First-principles data

## RhSbTe2S (Pnma)
vdW-DF3-opt2 results
unit cell volume: 487.2 Å³
number of formula units Z: 4

## Th2CN4 (P-3m1)
HSE results
volume of the conventional unit cell: 113.9 Å³
number of formula units Z: 1
volume per atom: 16.27 Å³

## Lu3CaCO3 (I4132)
r²SCAN results
cell volume: 868.5 Å³
number of formula units Z: 8
volume per atom: 13.57 Å³

## cotunnite-type CdF2
HSE results
unit cell volume: 149.6 Å³
number of atoms in the cell: 12

## Mo2VO6 (P42/mnm)
r2SCAN+U results
volume of the conventional unit cell (18 atoms): 197.5 Å³
volume per atom: 10.97 Å³

## KSbF6 (P42/mcm)
r²SCAN results
cell volume V (16 atoms): 265.9 Å³

## ScLa2 (Immm)
MS0 results
volume of the conventional unit cell: 191.6 Å³
number of atoms in the cell: 6
volume per atom: 31.93 Å³

## W2Ta2CN3 (P3m1)
GGA-PBEsol results
unit cell volume: 83.48 Å³
number of atoms in the cell: 8

## CoTbSi3 (I4mm)
r²SCAN results
cell volume V: 154.9 Å³
number of formula units Z: 2

## In5Ir2 (C2/c)
PET-OMAD-S (machine-learned potential) results
cell volume (Z = 4): 568.3 Å³
volume per atom: 20.30 Å³

## MgSb2Te4 (R-3m)
r²SCAN results
cell volume V (hexagonal axes): 677.2 Å³
number of formula units Z: 3
volume per atom: 32.25 Å³

## Sc3AsS2 (Immm)
HSE results
conventional cell volume: 221.4 Å³
number of formula units Z: 2

## K2HgSnBr6 (P4/mmm)
MACE-MPA-0 (machine-learned potential) results
unit cell volume: 375.1 Å³
number of formula units Z: 1
volume per atom: 37.51 Å³

## Pt2FeCr (I-4m2)
PET-OMat-S (machine-learned potential) results
cell volume: 106.3 Å³
number of atoms in the cell: 8

## B1 MgS
GGA-PBE results
unit-cell volume: 145.9 Å³
number of formula units Z: 4

## Sc4GaAl2N7 (R3m)
GGA-PBE results
unit cell volume (hexagonal axes, 42 atoms): 437.1 Å³
volume per atom: 10.41 Å³